formula; symmetry; system; method; remark; result
CsNO3; R3m; -; DFT-HSE06; -; calculated bandgap 5.27 eV
hexagonal Ge3 La2 Ni1; P6/mmm; -; DFT-r2SCAN; -; mean atomic volume 22.2 Å³ per atom
orthorhombic Ir1 Ni1 Si4 Y2; Amm2; -; DFT-r2SCAN; metallic, and in good metals electrons carry most of the heat; "bulk modulus divided by modulus of rigidity 2.39; P-wave velocity V_P 5.63 km s⁻¹; transverse wave speed c_T 2.92 km s⁻¹; average sound speed v_avg 3.27 km s⁻¹; θ_D 378 K; κ_ph,min 0.96 W m⁻¹ K⁻¹"
orthorhombic Bi2 O1 Se2; Cmc2₁; -; r2SCAN+rVV10; -; "vibrational free energy F_vib at T = 50 K 26 meV per atom; vibrational free energy F_vib at T = 100 K 19 meV per atom; vibrational free energy F_vib at T = 200 K -7 meV per atom; vibrational free energy F_vib at T = 298 K -44 meV per atom; vibrational free energy F_vib at T = 600 K -200 meV per atom; vibrational free energy F_vib at T = 1000 K -468 meV per atom"
Sc on BAs(001); -; -; r2SCAN with HSE06 band edges; "this method failed a lab check: a barrier's change between two contacts on one III–V crystal; this method failed a lab check: a barrier's change between two nitrides or other such compounds on Si or Ge"; "n-type SBH 0.748 eV; p-type SBH 1.01 eV"
Tl3SBr; C2/m; -; r2SCAN+rVV10; -; "average partial charge on thallium by Bader partitioning 0.55 e; average partial charge on sulfur by Bader partitioning -0.97 e; average partial charge on bromine by Bader partitioning -0.67 e"
monoclinic Ag2 Br2 Cl2 Hg1; C2; -; MACE-MPA-0 (machine-learned potential); -; mean atomic volume 33.2 Å³ per atom
cubic Mg4 N12 P6 Se1; I-43m; conduction-band electrons; HSE06 + spin-orbit coupling; -; "maximum power factor per unit relaxation time (PF/τ) at 300 K 2.8 ×10¹⁰ W/(m K² s); maximum power factor per unit relaxation time (PF/τ) at 600 K 7.4 ×10¹⁰ W/(m K² s); maximum power factor per unit relaxation time (PF/τ) at 900 K 15 ×10¹⁰ W/(m K² s)"
monoclinic Hg1 Li2 S1 Se3 Sn1; Cm; -; DFT (LDA); -; calculated bandgap 0.81 eV
MnGeS4; C2/m; -; r2SCAN+rVV10; -; "shear modulus of elasticity 26.4 GPa; E-modulus 65.0 GPa; Poisson ratio (ν) 0.23; theoretical density 3.71 g cm⁻³; bulk modulus B 27.1 GPa; Ranganathan–Ostoja-Starzewski anisotropy index 6.9"
tetragonal As1 Pt5 Y1; P4/mmm; -; DFT-HSE06; -; electronic DOS in a window of about ±0.4 eV centered on the Fermi energy 0.181 states/eV per atom
monoclinic Ga2 Ge1 Mg8; C2/m; -; DFT-r2SCAN; -; "average Bader volume per Mg atom 9.8 Å3; average Bader volume per Ga atom 50.7 Å3; average Bader volume per Ge atom 49.8 Å3"
rhombohedral Ag6 Cd1; R-3; (41-50)-oriented surface; DFT-r2SCAN; -; surface energy per unit area 0.92 J m-2
BaAgBr3; C2/m; -; r2SCAN+rVV10; -; "Ag–Br nearest-neighbor distance 2.64 Å; Ba–Br nearest-neighbor distance 3.21 Å"
monoclinic Ag4 Cl8 Cu1; C2/m; -; r2SCAN+rVV10; -; site-projected magnetic moment of Cu -0.50 Bohr magnetons
monoclinic La1 Pa1 Rb2 Te4; P2/m; -; r2SCAN+rVV10; -; magnitude of m_s(Pa) with SOC 1.41 Bohr magnetons